WInO4 [P21/c] by SevenNet-0 (machine-learned potential) -> unit cell volume 152.2 Å³, number of formula units Z 2, volume per atom 12.68 Å³
SnBr3 [#12] by r2SCAN+D3(BJ) -> unit cell volume (Z = 4) 636.9 Å³
Y2AgGe3 [P-6m2] by r2SCAN meta-GGA -> unit cell volume 128.6 Å³, number of formula units Z 1
TiPtNiZn [#119] by r2SCAN meta-GGA -> unit cell volume (8 atoms) 108.1 Å³
Hg2SO4 [P2/c] by optB86b-vdW -> unit cell volume (Z = 2) 238.4 Å³
Cs8Ag2HgO [#2] by r2SCAN meta-GGA -> unit cell volume (Z = 1) 686.4 Å³
Ba2Y2AgAuTe6 [#38] by PET-OMat-S (machine-learned potential) -> unit cell volume (Z = 2) 790.0 Å³
B1 columbium carbide by DFT (PBE) -> unit cell volume (8 atoms) 90.22 Å³